First-principles data

Within r²SCAN, the 119Sn Mössbauer spectrum of Cs2Mg5Sn3 in I4/mmm is found to have a mean isomer shift against CaSnO3 or SnO2 of 1.99 mm/s.

Within r²SCAN, the 119Sn Mössbauer spectrum of Mg4AuSn3 in P4/mmm is found to have a mean isomer shift against CaSnO3 or SnO2 of 2.46 mm/s.

The 119Sn Mössbauer effect in Sn5O2(PO4)2 in No. 2 was studied in r²SCAN, where its mean isomer shift against CaSnO3 or SnO2 equals 3.10 mm/s.

The 119Sn Mössbauer effect in RuPt2Sn4 in No. 166 was studied in r²SCAN, where its mean isomer shift against CaSnO3 or SnO2 equals 1.90 mm/s.

The 119Sn Mössbauer spectrum of La3PtSn3 in C2/m was studied in r²SCAN, where its mean isomer shift against CaSnO3 or SnO2 equals 1.91 mm/s.